DFT results

BaCaMgSbP (Cmc2$_{1}$, No. 36), n-type conduction / r2SCAN with spin–orbit coupling (remark: The undoped crystal's own electrons and holes change the coefficient by 10 μV/K or more up to 10¹⁸ per cm³ at 900 K, and the second set's often at heavier doping and lower temperature too. Those values hang on the gap, and on giving electrons and holes the same relaxation time. r2SCAN usually makes a gap too narrow. HSE06 gives these bands a gap of 1.19 eV) / maximum PF/τ at room temperature 4.0 ×10¹⁰ W/(m K² s) / maximum PF/τ at 600 K 10 ×10¹⁰ W/(m K² s) / maximum PF/τ at 900 K 17 ×10¹⁰ W/(m K² s)
β-Sn, (112) face / r2SCAN meta-GGA (remark: perhaps lowered by a distortion) / surface energy 0.46 J m-2 [expt.: Sn (I41/amd): mean surface energy 0.685 J/m² (in Sn vapour, wire stretching)]
Fr$_{3}$PuO$_{4}$(OH)$_{2}$·3H$_{2}$O (C2/c, No. 15) / r2SCAN+U / energy above hull (E$_{hull}$) 0.0 meV atom⁻¹ / density ρ 5.85 g/cm^3
SrRuO$_{3}$ (Pnma, No. 62) / r2SCAN meta-GGA / magnetization M 0.40 Bohr magnetons per atom [expt.: saturation moment per atom 0.28 μB (orthorhombic perovskite)]
L21 Ru$_{2}$FeSn, Mössbauer signal from 119Sn nuclei / r2SCAN meta-GGA / isomer shift (IS) at the Sn site relative to CaSnO$_{3}$ or SnO$_{2}$ 1.22 mm/s / Sn quadrupole splitting 0.00 mm/s
Ba2FeSbS5 (Pnma) / r2SCAN+rVV10 / energy separation to the next valence band of the same spin 0.03 eV
NiPbF6 (R-3) / r2SCAN meta-GGA / G$_{H}$ 27.03 GPa / VRH Young's modulus 64.77 GPa / elastic stiffness coefficient c$_{11}$ 60.56 GPa / elastic stiffness coefficient c$_{12}$ 4.28 GPa / elastic stiffness coefficient c$_{13}$ 33.40 GPa / elastic stiffness coefficient c$_{33}$ 88.65 GPa
GaAlTeS (P3m1, No. 156) / rev-vdW-DF2 (remark: without LO-TO splitting) / maximum zone-center phonon frequency (no LO-TO splitting) 387 cm-1